Calculated properties

compound & space group & case & functional & result \\
\hline
tetragonal Ni$_2$Ba$_2$CsH$_{11}$ & #139 & - & r²SCAN shifted to the HSE06 gap & ordinary-ray index of refraction at a wavelength of 589 nm 2.39; c-axis refractive index at 589 nm 3.07 \\
monoclinic ordered Y$_3$SiTe$_{0.5}$S$_{1.5}$ & #12 & - & DFT (r2SCAN) & plasma frequency ω$_p$ 3.49 eV; square root of the mean-square Fermi velocity 6.45 ×10⁵ m/s; resistivity–mean free path product (ρλ) 26.8 ×10⁻¹⁶ Ω m²; minimum plasma energy ħω_p 2.79 eV; max. plasma freq. 3.87 eV; ρλ product along the best axis 21.0 ×10⁻¹⁶ Ω m² \\
monoclinic YNdNBr$_3$ & #12 & - & r²SCAN+rVV10 & electron mass parallel to the b-axis 0.90 mₑ; electron effective mass m$_e$* at 10° from a 1.4 mₑ; electron effective mass at 10° from the normal to the ab plane 4.2 mₑ \\
wurtzite AlN & P63mc & Ca on Al's site next to Sc on Al's site & DFT (r2SCAN) & lowest energy found relative to the nearest-neighbour configuration for defects 4.37 Å apart in charge state -1 -0.04 eV \\